Calculated properties

Task: estimate the DFT-r2SCAN result for La2Sb in I4/mmm (+3.6% biaxial strain in the (001) plane).
Answer: unit-cell parameter a 4.822 angstrom, c 17.86 angstrom, crystallographic density Dx 6.389 g/cm^3, ⟨dNN⟩ 3.340 angstrom, distance from antimony to the closest atom in its first coordination shell 3.306 angstrom and longest Sb bond length in the first coordination shell 3.482 angstrom
When unstrained La2Sb (I4/mmm) is measured, a = 4.626, c = 18.06 Å (powder, 298 K, X-ray diffraction) and the density is 6.87 g/cm³ (298 K, X-ray density).

Task: estimate the DFT-PBEsol result for monoclinic PtAgO2 (platinum silver oxide) in P2/m.
Answer: unit-cell parameter a 6.183 angstrom, unit cell dimension b 3.093 angstrom, c 6.327 angstrom, crystallographic density Dx 10.41 g/cm^3, ⟨dNN⟩ 2.048 angstrom and lattice angle β of the conventional cell 118.0 deg